DFT results

tetragonal Ba₂Ag₃Ga₄Al (space group P4̄m2) | r²SCAN | density of states at the Fermi energy: 0.50 per eV per atom
CuAu-ordered Ga₂AsP, p-type carriers | HSE06 + SOC | Seebeck coefficient at 600 K and a carrier concentration of 1e+18 cm⁻³: 569 μV K⁻¹ | Seebeck coefficient at 600 K and a carrier concentration of 1e+19 cm⁻³: 374 μV K⁻¹ | Seebeck coefficient at 600 K and a carrier concentration of 1e+20 cm⁻³: 197 μV K⁻¹ | Seebeck coefficient at 600 K and a carrier concentration of 1e+21 cm⁻³: 76 μV K⁻¹
cubic BaSrInNbO₆ (space group F4̄3m) | r²SCAN (remark: signs depend on the cell's orientation) | frequency-doubling coefficient d14: -0.33 pm/V
tetragonal Y₃Ru₂Au (space group P4/mmm), +3% axial strain in the [100] direction | HSE06 (remark: without LO-TO splitting) | maximum zone-center phonon frequency (no LO-TO splitting): 216 cm-1
Sn3Se5 (space group P21/m) | r2SCAN+rVV10 | energy above the convex hull of competing phases: 34 meV/atom | atomization energy per atom: 3.41 eV/atom
NiCN2 (space group P-6m2), at 8 GPa | PET-OMat-S (machine-learned potential) | Γ-point frequency of the computational cell's topmost phonon branch: 1996 cm-1
Rb2Pd3S4 (space group Fmmm) | r²SCAN | vibrational frequency with the highest IR intensity: 293 cm-1 | intensity of the strongest infrared line: 164 km/mol | total integrated IR intensity: 638 km/mol | highest polar longitudinal optical phonon frequency: 313 cm-1
Ca4P6O19 (space group P-1), La on Ca's site, site 2i at 0.19 0.01 0.63 | r2SCAN with HSE06 band edges | E_ZPL (hole capture, initial charge -3): 5.18 eV | d_FC (hole capture, initial charge state -3): 2.24 eV | avg. phonon energy (h⁺ capture at q = -3): 64 meV | HR factor S, lower limit (h⁺ capture, charge state -3): 35.2 | classical hole capture barrier (q = -3): 0.96 eV | peak emission energy E_em for hole capture at charge -3 (if radiative): 2.94 eV
hafnium-silicon-oxygen glass (16.7 at.% Hf, 16.7 at.% Si and 66.7 at.% O), W atom occupying a Hf site | HSE06 (remark: this method missed its lab check; a learned potential made the glass) | trap level σ over sites (vertical transition +2 → +1, energies from E_v): 0.19 eV | trap level σ over sites (vertical transition +1 → +2, energies from E_v): 0.28 eV | trap level σ over sites (vertical transition +1 → 0, energies from E_v): 0.28 eV | trap level σ over sites (vertical transition 0 → +1, energies from E_v): 0.22 eV | trap level σ over sites (vertical transition -1 → 0, energies from E_v): 0.29 eV
rhombohedral Ni₂FePdO₆ (space group R3) | r2SCAN+U | mean phonon frequency: 361 cm-1 | Debye temperature from the first moment of the phonon density of states: 693 K | width of the largest phonon bandgap: 0 cm-1 | zero-point energy: 67.2 meV/atom | heat capacity per unit mass at constant volume and 298 K: 0.509 kJ/(kg K)
BaAl2(P2O7)2 (space group P-1), C on O's site, site 2i at 0.23 0.64 0.98 | r2SCAN with HSE06 band edges | E_ZPL (electron capture, initial charge +1): 3.83 eV | E_rel (e⁻ capture at q = +1): 1.44 eV | average vibrational quantum for electron capture by a centre of charge +1: 97 meV | lower bound on the Huang–Rhys factor S for electron capture in charge state +1: 14.9 | classical nonradiative multiphonon (NMP) barrier for electron capture in charge state +1: 1.00 eV | emission peak energy for radiative electron capture in charge state +1: 2.40 eV
orthorhombic Ba₃Au (space group Pnma) | r²SCAN | E_form: -0.43 eV/atom